Calculated properties

With r2SCAN, we obtain for NaGaNb(PO4)3 (space group R3c) a nearest-neighbour P–O distance of 1.50 Å, a nearest-neighbour Ga–O distance of 1.92 Å, a nearest-neighbour Nb–O distance of 1.95 Å and a nearest-neighbour Na–O distance of 2.35 Å.
Calculations on Cs3Pb2CdCl9 (space group P-3m1) with r²SCAN+rVV10 yield a nearest-neighbour Cd–Cl distance of 2.60 Å, a nearest-neighbour Pb–Cl distance of 2.80 Å and a nearest-neighbour Cs–Cl distance of 3.85 Å.
Calculations on La4OsRhCl2 (space group P2/m) with r²SCAN+rVV10 yield a nearest-neighbour La–Os distance of 2.80 Å, a nearest-neighbour La–Rh distance of 2.86 Å and a nearest-neighbour La–Cl distance of 3.21 Å.
With r²SCAN+rVV10, we obtain for Fr2YbAgBr6 (space group Fm-3m) a nearest-neighbour Yb–Br distance of 2.75 Å, a nearest-neighbour Ag–Br distance of 2.80 Å and a nearest-neighbour Fr–Br distance of 3.93 Å.